DFT (r2SCAN) run on Mg2Cu3Si in P63/mmc, (10-12) surface (remark: on (10−12), C next to Cu, O to Mg) finished: barrier to splitting adsorbed CO2 in r2SCAN = 1.05 eV, transition-state energy for splitting CO2 in r2SCAN = -0.05 eV